{"formula": "Cu₅NiAl₆", "sg": "P2/m", "xc": "DFT (r2SCAN)", "volume of the conventional unit cell [Å³]": 151.9, "number of formula units Z": 1, "volume per atom [Å³]": 12.66}
{"formula": "HfPd2Cu", "sg": "Pmmn", "xc": "DFT (r2SCAN)", "cell volume V (Z = 2) [Å³]": 122.4, "volume per atom [Å³]": 15.30}
{"formula": "Ge₃Bi₂Se₃Te₃", "sg": "C2/m", "xc": "DFT (PBEsol)", "unit cell volume [Å³]": 604.4, "number of formula units Z": 2}
{"formula": "CsNpZrTe₅", "sg": "Pmma", "xc": "r2SCAN+rVV10", "volume of the unit cell (Z = 2) [Å³]": 564.0, "volume per atom [Å³]": 35.25}
{"formula": "MnPdN₂", "sg": "I4̄2d", "xc": "DFT (PBEsol)", "conventional cell volume (Z = 4) [Å³]": 174.1}
{"formula": "Ti5C4O", "sg": "Immm", "xc": "SevenNet-l3i5 (machine-learned potential)", "unit cell volume (20 atoms) [Å³]": 203.1}
{"formula": "AuInSb2", "sg": "P2/m", "xc": "r2SCAN+rVV10", "cell volume (Z = 1) [Å³]": 103.9}
{"formula": "W₄Pt₃", "sg": "I4mm", "xc": "DFT (PBE)", "conventional cell volume (14 atoms) [Å³]": 221.9}
{"formula": "PbBi₂TiO₆", "sg": "R3", "xc": "AM05", "unit-cell volume (hexagonal axes, 30 atoms) [Å³]": 453.0}
{"formula": "Y₄Bi₂NbSbS₁₄", "sg": "C2/m", "xc": "DFT (PBE)", "conventional cell volume [Å³]": 1085, "number of formula units Z": 2}
{"formula": "TaWCO", "sg": "P3m1", "xc": "DFT (PBE)", "unit-cell volume [Å³]": 51.51, "number of atoms in the cell": 4}
{"formula": "Hf₄FeP", "sg": "P4/mcc", "xc": "DFT (r2SCAN)", "unit cell volume [Å³]": 216.5, "number of formula units Z": 2, "volume per atom [Å³]": 18.04}
{"formula": "Rb₂PtSe₂", "sg": "Immm", "xc": "r2SCAN+rVV10", "unit-cell volume (10 atoms) [Å³]": 287.0}
{"formula": "MnRh", "sg": "Pm-3m", "xc": "MACE-MPA-0 (machine-learned potential)", "unit cell volume (2 atoms) [Å³]": 28.30}
{"formula": "cadmoselite (cadmium selenide)", "xc": "DFT (PBE)", "unit cell volume [Å³]": 120.3, "number of atoms in the cell": 4}
{"formula": "Ta₅Mn₄Co", "sg": "P4/mmm", "xc": "hybrid DFT (HSE06)", "unit cell volume [Å³]": 142.4, "number of formula units Z": 1, "volume per atom [Å³]": 14.24}